At the HSE06 level, Sr3GaN3 (P6_3/m) shows a volume of the conventional unit cell of 267.7 Å³ and a number of formula units Z of 2.

At the PET-OMat-S (machine-learned potential) level, magnesium wolframate (I4_1/a) shows a volume of the conventional unit cell (Z = 4) of 272.7 Å³ and a volume per atom of 11.36 Å³.

According to BEEF-vdW, MgScPt (Cmcm) has a volume of the conventional unit cell (12 atoms) of 229.7 Å³.

At the HSE06 level, CaPdAg (Imma) shows a volume of the conventional unit cell of 247.5 Å³ and a number of formula units Z of 4.

At the GGA-PBEsol level, Na3HF2 (P-3m1) shows a volume of the conventional unit cell of 76.57 Å³ and a number of atoms in the cell of 6.

According to r²SCAN, BaAgHgGa3 (P63/mmc) has a volume of the conventional unit cell (12 atoms) of 271.3 Å³.

According to PET-OMat-S+D3(BJ) (machine-learned potential), aluminum orthotantalate (R-3m) has a volume of the conventional unit cell (hexagonal axes) of 171.6 Å³ and a number of formula units Z of 3.

At the GGA-PBE level, MgZn5O6 (Cm) shows a volume of the conventional unit cell of 296.8 Å³ and a number of atoms in the cell of 24.

According to r²SCAN, YRu2SiP (I4mm) has a volume of the conventional unit cell of 159.9 Å³ and a number of formula units Z of 2.

At the r²SCAN level, BaNd2MnSeS4 (I4/mcm) shows a volume of the conventional unit cell of 883.4 Å³, a number of formula units Z of 4 and a volume per atom of 24.54 Å³.

According to PET-MAD-S 1.6 (machine-learned potential), Cd2HfZrN4 (P2/m) has a volume of the conventional unit cell of 100.9 Å³, a number of formula units Z of 1 and a volume per atom of 12.62 Å³.

At the r²SCAN level, Sr2AgSc2Ge2VO12 (C2/c) shows a volume of the conventional unit cell of 1098 Å³ and a number of formula units Z of 4.

According to r2SCAN+D3(BJ)-ATM+SOC, ZrSn3SSe7 (P3m1) has a volume of the conventional unit cell (Z = 1) of 310.9 Å³.

At the r2SCAN+U level, MgCoPdO3 (R3m) shows a volume of the conventional unit cell (hexagonal axes, 18 atoms) of 183.6 Å³.

According to GGA-PBEsol, In2GaAlSb4 (Pm) has a volume of the conventional unit cell of 253.1 Å³ and a number of formula units Z of 1.

According to LDA, chalcopyrite cadmium germanium diphosphide (I-42d) has a volume of the conventional unit cell (Z = 4) of 345.3 Å³.

At the HSE06 level, SrSiV2O8 (P-3) shows a volume of the conventional unit cell of 160.6 Å³ and a number of formula units Z of 1.

At the GGA-PBEsol level, Pd3CuO (Pm-3m) shows a volume of the conventional unit cell (5 atoms) of 67.64 Å³ and a volume per atom of 13.53 Å³.

According to r2SCAN+rVV10, C12H12BrPS (P-1) has a volume of the conventional unit cell of 599.9 Å³, a number of atoms in the cell of 54 and a volume per atom of 11.11 Å³.

According to r²SCAN, Fe15Co (Pm-3m) has a volume of the conventional unit cell of 186.1 Å³, a number of atoms in the cell of 16 and a volume per atom of 11.63 Å³.

According to r²SCAN, TaV2Al (Fm-3m) has a volume of the conventional unit cell of 247.2 Å³, a number of formula units Z of 4 and a volume per atom of 15.45 Å³.

At the GGA-PBEsol level, PdPtNi2GeSi (P4mm) shows a volume of the conventional unit cell (6 atoms) of 77.36 Å³.

According to r²SCAN, LiY2O3 (Immm) has a volume of the conventional unit cell of 142.2 Å³, a number of atoms in the cell of 12 and a volume per atom of 11.85 Å³.

At the MACE-MPA-0 (machine-learned potential) level, Sr2HfZrO6 (Pmm2) shows a volume of the conventional unit cell of 145.7 Å³, a number of formula units Z of 1 and a volume per atom of 14.57 Å³.